1. Cu2 Hf1 Li2 Te4 (#12): r2SCAN+rVV10 plasma frequency 1.10 eV, rms Fermi velocity 3.21 ×10⁵ m/s, resistivity times mean free path 137 ×10⁻¹⁶ Ω m², lowest plasma frequency 0.44 eV, highest plasma frequency 1.63 eV, resistivity times mean free path along best axis 66.5 ×10⁻¹⁶ Ω m²
2. Br6 Cs1 Ga1 Zr1 (#163): r2SCAN+rVV10 hole mass (in the ab plane) 10 m_e
3. Au1 Pd1 Zn1 (#107): r2SCAN formation energy -0.36 eV per atom
4. B2 TmMg (Pm-3m): r2SCAN interband ε2 (0.5 eV) 20, interband ε2 (0.75 eV) 19, interband ε2 (1 eV) 15, interband ε2 (1.25 eV) 21, interband ε2 (1.5 eV) 25, interband ε2 (2 eV) 16